The (116) surface of HfMn2Ga5 [I4/mmm] was studied in r2SCAN, where its workfunction equals 4.24 eV.